First-principles data

With r2SCAN+U+rVV10, we obtain for Na3Fe2Br8 (space group No. 12) a unit cell volume (Z = 2) of 756.9 Å³ and a volume per atom of 29.11 Å³. With r2SCAN, we obtain for ThPdSn (space group P63mc) a unit-cell volume (Z = 4) of 304.2 Å³. Calculations on Mg2FeH6 (space group No. 225) with PBEsol yield a volume of the unit cell (36 atoms) of 254.4 Å³ and a volume per atom of 7.066 Å³. With PBEsol, we obtain for MoRu5Si4 (space group P4/mmm) a volume of the conventional unit cell of 126.9 Å³ and a number of formula units Z of 1. Calculations on ordered Sn0.5Si0.5WO4 (space group No. 44) with MACE-MPA-0 (machine-learned potential) yield a volume of the conventional unit cell (24 atoms) of 273.3 Å³. Calculations on ordered Sc0.25Ga0.25Al0.5N (space group No. 8) with MACE-MPA-0 (machine-learned potential) yield a volume of the conventional unit cell of 189.5 Å³, a number of atoms in the cell of 16 and a volume per atom of 11.84 Å³. With r2SCAN, we obtain for Al2InGaPSb3 (space group No. 38) a unit cell volume of 453.3 Å³ and a number of formula units Z of 2. With rev-vdW-DF2, we obtain for ordered Hf0.5Ti0.5PdW (space group No. 44) a unit cell volume of 203.2 Å³ and a number of atoms in the cell of 12. Calculations on ScIr2Hf (space group Fm-3m) with PET-OMat-S (machine-learned potential) yield a cell volume (Z = 4) of 276.3 Å³. Calculations on rock-salt MnO (space group Fm-3m) with MACE-MPA-0 (machine-learned potential) (remark: not the ground state) yield a cell volume V (8 atoms) of 93.41 Å³ and a volume per atom of 11.68 Å³. Calculations on Y2FeRuO7 (space group No. 74) with r2SCAN+U yield a cell volume V (44 atoms) of 520.5 Å³. Calculations on ZrF (space group No. 131) with r2SCAN yield a unit cell volume (4 atoms) of 64.87 Å³.